crystal & space group & system & functional & computed E$_g$ [eV] \\
\hline
GeC & P3m1 & 2 GPa & HISS & 3.21 \\
ordered Ba$_{0.25}$Sr$_{0.5}$Ca$_{0.25}$O & P4/mmm & - & DD-PBE0 & 4.80 \\
InBN$_2$ & R3m & - & GW (G₀W₀@PBEsol) & 1.69 \\
Y$_5$ZnS$_4$ & I4/m & - & r²SCAN & 0.00 \\
CaPbBi$_2$O$_8$ & P2 & - & HSE & 1.26 \\
Ga$_2$SeS$_2$ & Cc & - & HSE & 2.81 \\
LiAg$_4$Zn$_4$ & I4/mmm & - & r²SCAN & 0.00 \\
ordered W$_{0.5}$Mo$_{0.5}$O$_3$ & R3m & under uniaxial strain of +2% in the [0001] direction & ωB97X & 8.81 \\
ordered Sr$_{2.5}$Ca$_{1.5}$Co$_3$FeO$_{12}$ & P1 & - & r²SCAN+U & 0.00 \\
V$_3$Mo$_3$Ge$_2$Si & P$\bar{6}$2m & constrained to the Ti$_3$Mo$_3$Ge$_2$Si lattice & HSE & 0.00 \\
NaInSe$_2$ & P$\bar{3}$m1 & -1% isotropic strain within the (0001) plane & r²SCAN & 1.70 \\
cubic Sr$_2$Si & Fm$\bar{3}$m & - & HSE & 0.77 \\